Simulation summary

We ran DD-r2SCANH on AgCdAlS3 (Cm) and found that its calculated band gap is 2.6 eV.

We ran r2SCAN+rVV10 on Ta2PdSe4S2 (C2/m) and found that its mean interband ε2 from 800 to 2500 nm is 5.7.

When a (10-10) slab of GdAl2Si2 (gadolinium aluminum silicide) (P-3m1) (top layer a half layer of Gd, then AlSi) is calculated with r2SCAN meta-GGA, the outer atoms move out from slab middle (Gd) is -0.29 Å.

When Li4CrMoO6 (lithium chromium molybdenum oxide) (C2) is calculated with r2SCAN+U, the formation energy is -2.3 eV per atom.